| crystal | space group | theory | result |
|---|---|---|---|
| sodium silver chloride (Na3Ag2Cl5) | Immm | PET-OMat-S (machine-learned potential) | volume of the unit cell 451.7 Å³; number of formula units Z 2; volume per atom 22.59 Å³ |
| Sn3Ge2 | Imm2 | GFN1-xTB (tight binding) | unit cell volume (20 atoms) 588.2 Å³ |
| silver technetium oxide (AgTcO4) | I-42m | r2SCAN+rVV10 | unit cell volume 174.4 Å³; number of formula units Z 2 |
| LiAgGa2 intermetallic | Fm-3m | PBEsol | cell volume V 252.6 Å³; number of atoms in the cell 16; volume per atom 15.79 Å³ |